DFT (r2SCAN) gives tetragonal ZnEu2N2 (space group I4/mmm) a d_NN(Zn–N) of 1.88 angstrom and a d_NN(Eu–N) of 2.40 angstrom.
DFT (r2SCAN) gives orthorhombic GaNb3N (space group Cmcm) a C11 of 326 GPa, a C12 of 182 GPa, a C13 of 162 GPa, a C22 of 297 GPa, a C23 of 138 GPa and a C33 of 401 GPa.
r²SCAN+rVV10 predicts that monoclinic Cd[B(OH)4]2·2H2O (space group P2/c) has an electric field gradient V_zz at Cd of 4.76 ×10²¹ V/m², an EFG asymmetry (Cd) of 0.00, an electric field gradient V_zz at B of 0.105 ×10²¹ V/m², an EFG asymmetry (B) of 0.54, an absolute value of the nuclear quadrupole coupling constant of boron of 0.103 MHz and a frequency of the uppermost B NQR line of 0.054 MHz.
DFT (r2SCAN) predicts that monoclinic Pt3Pd4V2 (space group C2/m) has a C44 of 120 GPa, a C55 of 82.9 GPa, a C66 of 115 GPa, a C15 of 23.8 GPa, a C25 of 1.8 GPa and a C35 of -35.4 GPa.
DFT (r2SCAN) gives monoclinic chromium diphosphide (CrP2) (space group C2/m) an atomic volume of 12.5 Å³/atom.
DFT (r2SCAN) gives monoclinic EuLiB3S6 (space group Cc) a m_e* of 3.10 m₀.
DFT (r2SCAN) gives trigonal GaKPH (space group P3m1) (temperature: 600 K) a median phonon mean free path for heat conduction of 6.6 nm, a median group velocity of heat-carrying phonons of 2.6 km/s and a thermal-conductivity-weighted median phonon lifetime of 2.4 ps.
GW (G₀W₀@r²SCAN) predicts that rhombohedral BiCd2SbO6 (space group R-3) has a strong-absorption onset (α = 10 μm⁻¹) of 4.001 eV, a reflectivity at 589 nm of 13.90 %, a RI at 589 nm of 2.189, an optical constant k at λ = 589 nm of 0.000, a RI at 193 nm of 2.154 and an optical constant k at λ = 193 nm of 0.994.
DFT (r2SCAN) predicts that Zr2Ag on β-Ga2O3(001) has an interfacial energy γ of -4.52 J m-2.
DFT (r2SCAN) gives tetragonal AlGa4Au3La2 (space group P-4m2) a spectral width of the hyperbolic regime of 0.00 eV and an average imaginary part of the interband relative permittivity (800–2500 nm) of 28.
hybrid DFT (HSE06) gives a (100)-oriented triclinic CoAgPO4 surface (space group P-1) (terminated by O over O and AgP, from the bulk band edges) a surface ionisation energy of 7.41 eV.
r²SCAN + SOC predicts that monoclinic RuZnLiNa3O6 (space group C2) has a magnetic anisotropy energy density of 1.57 MJ/m³ and a magnetic anisotropy ΔE of 1.2 meV per magnetic atom.
r²SCAN+U gives orthorhombic SrCo3P3O12 (space group Imma) (temperature: 300 K) a median phonon mean free path for heat conduction of 39 nm, a median group velocity of heat-carrying phonons of 3.2 km/s and a thermal-conductivity-weighted median phonon lifetime of 9.1 ps.
DFT (r2SCAN) gives Sr2Pb (space group Pnma) an electric field gradient V_zz at Pb of 3.72 ×10²¹ V/m² and an EFG asymmetry (Pb) of 0.72.
r²SCAN+rVV10 and r²SCAN predicts that triclinic AlBiBr6 (space group P-1) has an electron Fröhlich coupling constant of 3.88, an E_b (electron polaron) of 68 meV and an averaged LO-phonon energy E_LO of 17 meV.
DFT (LDA) gives an isolated sheet of ordered BiOCl0.5Br0.5 (both in-plane lattice constants changed by +1%) (remark: doubtful) a CBM depth below vacuum of 5.40 eV.
r²SCAN+rVV10 with HSE06 band edges predicts that Ba vacancy in BaAgSb (space group P63/mmc) (in the growth that favours it most) has an E_form at the VBM (q = 0) of 1.26 eV, an E_form at the VBM (q = -1) of 1.26 eV and an E_form at the VBM (q = -2) of 1.29 eV.
DFT (r2SCAN) gives BaIn2O4 (space group P21/m) (at 300 K) a median phonon mean free path for heat conduction of 33 nm, a median group velocity of heat-carrying phonons of 2.4 km/s and a thermal-conductivity-weighted median phonon lifetime of 12 ps.
DFT (r2SCAN) predicts that orthorhombic zinc selenite (ZnSeO3) (space group Pnma) (temperature: 300 K) has a frequency below which phonons contribute 50% of κ_L in 100 nm grains of 76 cm-1 and a frequency below which phonons contribute 90% of κ_L in 100 nm grains of 332 cm-1.
DFT (r2SCAN) gives Zr6MnP2 (space group P-62m) a largest local spin moment inside an integration sphere of 2.65 Bohr magnetons.
DFT (r2SCAN) predicts that tetragonal Ga4PdSc5 (space group P4/mmm) has a formation energy from the elements of -0.72 eV per atom.
r²SCAN with HSE06 band edges gives a S-for-F substitution (SF) in orthorhombic barium hexafluorohafnate (BaHfF6) (space group Cmme) (on the 8m position with fractional coordinates 0, 0.07, 0.16) (remark: further charges may be stable) a zero-phonon line energy E_ZPL for capture of an electron by the defect with charge 0 of 4.91 eV, a reorganization energy for electron capture by the q = 0 defect of 1.65 eV, an average phonon energy ⟨ħω⟩ for electron trapping at a defect of charge 0 of 39 meV, a Huang–Rhys factor (lower bound) for electron capture in the 0 charge state of 42.0 and a peak photon energy emitted if electron capture by the 0 charge state is radiative of 3.26 eV.
DFT (r2SCAN) predicts that triclinic niobium dioxide (NbO2) (space group P-1) (temperature: 600 K) (remark: metallic, and in good metals electrons carry most of the heat; the lattice part leaves out scattering by electrons, so may be too high) has a lattice contribution to the thermal conductivity parallel to a of 3.6 W/mK, a lattice thermal conductivity along the b axis of 3.8 W/mK and a c-axis phonon thermal conductivity k_ph of 4.0 W/mK.
DFT (r2SCAN) gives V12Ge3P (space group Pmmm) a calculated electronic band gap of 0.00 eV.
DFT (r2SCAN) gives orthorhombic Ga3ZnNb12 (space group Pmmm) an ε″ (interband, 0.5 eV) of 139, an ε″ (interband, 0.75 eV) of 60, an ε″ (interband, 1 eV) of 25, an ε″ (interband, 1.25 eV) of 29, an ε″ (interband, 1.5 eV) of 31 and an ε″ (interband, 2 eV) of 29.
DFT (r2SCAN) predicts that tetragonal MoLaN2 (space group P4/mmm) has a compression modulus of 191 GPa.
BEEF-vdW, with its ensemble's spread gives cubic InHfPd2 (space group Fm-3m) a formation energy from the elements of -0.64 eV per atom.
DFT (r2SCAN) predicts that Ti2Pd4Cu3 (space group C2/m) has an ε″ (interband, 0.5 eV) of 49, an ε″ (interband, 0.75 eV) of 30, an ε″ (interband, 1 eV) of 28, an ε″ (interband, 1.25 eV) of 34, an ε″ (interband, 1.5 eV) of 32 and an ε″ (interband, 2 eV) of 25.
HSE06+D3 gives orthorhombic C2Cl3N (space group Cmc2_1) (external pressure of 3 GPa) a m_e* of 1.11 m₀.
PBEsol+SOC predicts that a Fe-for-Si substitution (FeSi) in chalcopyrite cadmium silicon arsenide (dopant: Fe, 25%) (remark: doubtful: the moment doesn't fit the electron count, so bands are partly filled on this k-mesh) has a cell spin magnetic moment of 3.091 Bohr magnetons, a highest spin magnetic moment among all atomic sites of 2.675 Bohr magnetons and a maximum on-site orbital magnetic moment (absolute value) of 0.100 Bohr magnetons.
HSE06 + SOC predicts that Ca2AgScTe4 (space group P2/m) has an intrinsic Seebeck coefficient along the direction of highest electrical conductivity at 600 K of 40 uV/K, an intrinsic Seebeck coefficient along the direction of highest electrical conductivity at 900 K of -25 uV/K, an undoped Seebeck coefficient along the second-best conducting direction at 600 K of -314 uV/K, an undoped Seebeck coefficient along the second-best conducting direction at 900 K of -235 uV/K, a Seebeck coefficient S of the undoped material at 600 K along the principal axis of lowest conductivity of 619 uV/K and a Seebeck coefficient S of the undoped material at 900 K along the principal axis of lowest conductivity of 469 uV/K.
r²SCAN+U gives trigonal CrYbTeO6 (space group P-31c) an E(VB) − E(VB−1) in the spin channel of the valence-band maximum of 0.00 eV.